Computed values

Crystal  Space group  System  Method  Result
CsCeCo2Br8  R-3  -  r²SCAN+U+rVV10  magnetization M 0.6 μB/atom
NaBeVO4  I-4  -  r2SCAN  O-site Vzz 2.81 ×10²¹ V/m²; oxygen electric field gradient (EFG) asymmetry parameter 0.26; absolute value of the nuclear quadrupole coupling constant of oxygen 1.74 MHz; highest O NQR frequency 0.514 MHz
Y3PdZn3Si2  P31m  neutral Y vacancy, 27-atom cell  MS-PBEl  mean density of states in a window of roughly ±0.4 eV centred on EF 0.423 states/eV per atom
TiV2C2  R-3m  double counting: fixed, bands: r2scan, kelvin: 600  r²SCAN+DMFT at 600 K with a fixed double counting, paramagnetic  paramagnetic DMFT band gap 0.0 eV; ratio of the DMFT effective mass to the band mass 1.16; DMFT Sommerfeld coefficient per mole of formula units 4.1 mJ/(mol K²); maximum single-axis long-lived local moment of the paramagnetic phase from DMFT 0.10 μ_B; largest instantaneous local magnetic moment along one axis from DMFT 1.71 μ_B